Calculated properties

## Zr5N6 in C2/m, no. 12
r2SCAN meta-GGA results
(ρλ)_max (worst transport axis): 18.5 ×10⁻¹⁶ Ω m²

## TiRhPdGa in I-4m2, no. 119
r2SCAN meta-GGA results
(ρλ)_max (worst transport axis): 62.8 ×10⁻¹⁶ Ω m²

## Ti5TaFe4 in P4/mmm, no. 123
r2SCAN meta-GGA results
(ρλ)_max (worst transport axis): 41.1 ×10⁻¹⁶ Ω m²

## BaRuGe3 in I4mm, no. 107
r2SCAN meta-GGA results
(ρλ)_max (worst transport axis): 23.0 ×10⁻¹⁶ Ω m²